Q: What does PET-OMat-S (machine-learned potential) give for Cu2ZnSnSeTe3 in Cm?
A: The atomic volume is 28.0 Å³ per atom.